Computed values

compound	space group	functional	remark	result
trigonal PbGe2Si5	P3m1, trigonal	PBEsol	-	unit-cell volume 181.1 Å³; number of atoms in the cell 8
trigonal Fe8CoNi3	P-3m1, trigonal	PBEsol	-	cell volume (12 atoms) 130.1 Å³; volume per atom 10.84 Å³
rhombohedral Rh2Co3	R-3m, rhombohedral	SevenNet-0 (machine-learned potential)	-	unit cell volume (hexagonal axes) 182.7 Å³; number of atoms in the cell 15
Ti2Ni2Cu2Al9	P3m1	r2SCAN	-	unit cell volume (Z = 1) 231.2 Å³
monoclinic Ti3CuGa3	C2/m, monoclinic	PET-OMat-S (machine-learned potential)	-	unit cell volume 437.9 Å³; number of formula units Z 4; volume per atom 15.64 Å³
monoclinic Ag4CuF7	C2/m, monoclinic	r2SCAN	-	cell volume (24 atoms) 320.6 Å³
orthorhombic MgCd2Zn3Te6	Pmm2, orthorhombic	r2SCAN	-	cell volume (Z = 1) 378.8 Å³
rhombohedral LiRuS3	R-3, rhombohedral	MACE-MPA-0 (machine-learned potential)	-	unit cell volume (hexagonal axes, 30 atoms) 521.1 Å³
trigonal CaPb2Te3	P-3m1, trigonal	HSE06	-	cell volume (6 atoms) 204.3 Å³
cubic TiV2O7	Pa-3, cubic	r2SCAN	-	conventional cell volume 629.2 Å³; number of atoms in the cell 40
monoclinic InAu7O4	C2/m, monoclinic	MACE-MPA-0 (machine-learned potential)	doubtful: it relaxed to a cell whose proportions differ from the given one's by over 8%	conventional cell volume (24 atoms) 454.0 Å³
cubic Sc6Be16Si7	Fm-3m, cubic	r2SCAN	-	cell volume V 1392 Å³; number of atoms in the cell 116; volume per atom 12.00 Å³
monoclinic Cu2S5	P2_1, monoclinic	r²SCAN+rVV10	-	cell volume 283.5 Å³; number of formula units Z 2
tetragonal TaSn	I4/mmm, tetragonal	PET-OMat-S (machine-learned potential)	-	cell volume V 183.6 Å³; number of formula units Z 4
IrRuPt2O8	Immm	r²SCAN-L	doubtful	volume of the unit cell (24 atoms) 263.6 Å³
CoNi5PdSb	I212121	r2SCAN	-	volume of the unit cell 393.6 Å³; number of atoms in the cell 32